First-principles data

| Formula | Symmetry | Method | Unit cell volume (4 atoms) [Å³] |
|---|---|---|---|
| elemental tantalum | Fm-3m | DFT-LDA | 71.38 |